At the r²SCAN level, CaY3S4 (I4/mmm) shows a ρλ figure of merit along the worst transport axis of 29.9 ×10⁻¹⁶ Ω m². At the r²SCAN level, orthorhombic La$_{3}$Al$_{5}$ (Cmcm) shows a ρλ figure of merit along the worst transport axis of 41.8 ×10⁻¹⁶ Ω m².